First-principles data

BAl3P2As2 (space group P3m1) | PET-OMAD-S (machine-learned potential) | unit-cell volume: 154.9 Å³ | number of atoms in the cell: 8
MoS3SeW (space group Cm) | PBE+D3(BJ) | unit-cell volume: 214.8 Å³ | number of formula units Z: 2
SrMgMn2O6 (space group Pmn21) | r²SCAN+U | unit-cell volume: 205.0 Å³ | number of atoms in the cell: 20
B4NbZr (space group P6/mmm) | r²SCAN | unit-cell volume: 58.32 Å³ | number of atoms in the cell: 6
Au2Ba2Sc2Se3Te3 (space group Pm) | r²SCAN | unit-cell volume: 348.9 Å³ | number of formula units Z: 1 | volume per atom: 29.07 Å³
MoSe2Te2W (space group P-6m2) | r²SCAN+D3(BJ) | unit-cell volume: 137.0 Å³ | number of atoms in the cell: 6
Ga5La3 (space group Cmcm) | r²SCAN | unit-cell volume (32 atoms): 797.8 Å³
HZO (space group P4/nmm) | r²SCAN | unit-cell volume: 129.8 Å³ | number of atoms in the cell: 12
B4Nb (space group Immm) | r²SCAN | unit-cell volume: 91.15 Å³ | number of formula units Z: 2
Co2KO3 (space group Cc) | r²SCAN+U | unit-cell volume (24 atoms): 337.7 Å³ | volume per atom: 14.07 Å³
Cu3FeS4 (space group I-42m) | r²SCAN | unit-cell volume: 281.9 Å³ | number of atoms in the cell: 16
Hf3Pd2Al3 (space group P-62m) | r²SCAN | unit-cell volume (Z = 1): 146.1 Å³
Sr3La2Mn2O9 (space group I4mm) | r²SCAN+U | unit-cell volume (Z = 2): 458.2 Å³ | volume per atom: 14.32 Å³
FePtNi2 (space group Pmma) | EAM (force field) | unit-cell volume (8 atoms): 93.21 Å³
BBeFO2 (space group P-6m2) | r²SCAN | unit-cell volume (Z = 3): 138.0 Å³
Nb3C2 (space group P4/mbm) | GGA-PBEsol | unit-cell volume (Z = 2): 118.4 Å³
Ag3AsO4 (space group R3c) | HSE (remark: doubtful) | unit-cell volume (hexagonal axes, Z = 6): 712.2 Å³ | volume per atom: 14.84 Å³
CrFeRbS3 (space group P21/m) | r²SCAN | unit-cell volume: 263.5 Å³ | number of formula units Z: 2
Ni5RhZr2 (space group Amm2) | r²SCAN | unit-cell volume: 212.8 Å³ | number of atoms in the cell: 16 | volume per atom: 13.30 Å³
Pt3Th (space group Pm-3m) | r²SCAN | unit-cell volume (4 atoms): 75.00 Å³
BeCdO4Sn (space group I-4) | TM | unit-cell volume: 185.9 Å³ | number of atoms in the cell: 14
BaCu2O2 (space group I41/amd) | SevenNet-l3i5 (machine-learned potential) | unit-cell volume: 340.5 Å³ | number of formula units Z: 4
AlBeCuHgTe4 (space group I-4) | r²SCAN | unit-cell volume (16 atoms): 445.9 Å³
CoFe2Sn3 (space group Cmmm) | r²SCAN | unit-cell volume: 219.0 Å³ | number of atoms in the cell: 12